[SevenNet-0 (machine-learned potential)] O5 Sb1 Ta1 [P4/n]: volume of the conventional unit cell (14 atoms) = 195.8 Å³
[GGA-PBEsol] ordered Sn0.5Si0.25Ge0.25S2 [Pmmm]: volume of the conventional unit cell = 251.5 Å³, number of atoms in the cell = 12
[HSE] vanadium disulfide [P42/mnm]: volume of the conventional unit cell = 101.4 Å³, number of formula units Z = 2, volume per atom = 16.90 Å³
[PET-OMAD-S (machine-learned potential)] Ga5N3As2 [R3m]: volume of the conventional unit cell (hexagonal axes) = 460.0 Å³, number of formula units Z = 3, volume per atom = 15.33 Å³
[r²SCAN] IrPd12Pt12Cu7 [P4/mmm]: volume of the conventional unit cell = 458.9 Å³, number of atoms in the cell = 32, volume per atom = 14.34 Å³
[PET-OMat-S (machine-learned potential)] dittmarite-type KH2MnPO5 (remark: not the ground state): volume of the conventional unit cell = 240.5 Å³, number of atoms in the cell = 20
[r²SCAN+rVV10] Be2 F8 Si1 [P-3m1]: volume of the conventional unit cell (11 atoms) = 99.55 Å³
[SevenNet-l3i5 (machine-learned potential)] ordered RhCd0.5Zn1.5 [Cmmm] (remark: doubtful: it relaxed to a cell whose proportions differ from the given one's by over 8%): volume of the conventional unit cell = 180.3 Å³, number of atoms in the cell = 12
[r²SCAN] S4 Ti5 [I4/m]: volume of the conventional unit cell (Z = 2) = 296.1 Å³
[LDA] BaEr2ZnO5 [Pnma]: volume of the conventional unit cell = 461.2 Å³, number of formula units Z = 4
[N12] MgLi2SiS4 [I-42m]: volume of the conventional unit cell (Z = 2) = 309.7 Å³
[EAM (force field)] Ni1 Pd1 [Pm-3m]: volume of the conventional unit cell (2 atoms) = 26.67 Å³, volume per atom = 13.34 Å³
[PET-OMAD-S (machine-learned potential)] Al2 Ga1 In1 N3 P1 [Cm]: volume of the conventional unit cell = 223.0 Å³, number of formula units Z = 2
[rev-vdW-DF2] O8 Sn1 W2 [P-3m1]: volume of the conventional unit cell = 175.5 Å³, number of atoms in the cell = 11, volume per atom = 15.96 Å³
[r²SCAN] Cr1 Fe1 Nb6 V4 [C2/m]: volume of the conventional unit cell (Z = 2) = 364.7 Å³
[SOGGA] barium nitride hydride [R3m]: volume of the conventional unit cell (hexagonal axes, 12 atoms) = 266.6 Å³
[HSE] Tl2SrO2 [P-3m1]: volume of the conventional unit cell (5 atoms) = 108.8 Å³
[r²SCAN] SrCaSiO4 [Pnma]: volume of the conventional unit cell = 418.3 Å³, number of formula units Z = 4
[PET-OMAD-S (machine-learned potential)] Cd1 Se2 Sn1 [R-3m]: volume of the conventional unit cell (hexagonal axes) = 291.8 Å³, number of formula units Z = 3
[GGA-PBE] SmNiCu4Al7 [Imm2]: volume of the conventional unit cell (Z = 2) = 390.3 Å³
[r²SCAN] Bi4 Ni5 Sb4 Th6 [I-4]: volume of the conventional unit cell = 909.0 Å³, number of atoms in the cell = 38
[BEEF-vdW] ordered PbZnSe1.5Te0.5 [P3m1]: volume of the conventional unit cell = 263.3 Å³, number of atoms in the cell = 8, volume per atom = 32.91 Å³
[SevenNet-l3i5 (machine-learned potential)] Rb2TeO2F4 [I4/m]: volume of the conventional unit cell = 374.3 Å³, number of formula units Z = 2, volume per atom = 20.80 Å³
[r²SCAN+D3(BJ)] NaCl-type strontium telluride: volume of the conventional unit cell (8 atoms) = 295.8 Å³, volume per atom = 36.97 Å³